DFT results

| Formula | Space group | System | Functional | Remark | Result |
|---|---|---|---|---|---|
| KScGeBr6 | P-31c, trigonal | - | r2SCAN+rVV10 | - | formation energy relative to the convex hull 20 meV per atom; cohesive energy per atom 3.50 eV per atom; ρ_calc 3.58 g cm⁻³ |
| Mg2HgTe3 | Cc | Hg on Mg's site, site 4a at 0 0.08 0 | r2SCAN+rVV10 with HSE06 band edges | further charges may be stable | E(+2/0) - E_VBM 0.04 eV; E_CBM - E(+2/0) 2.04 eV |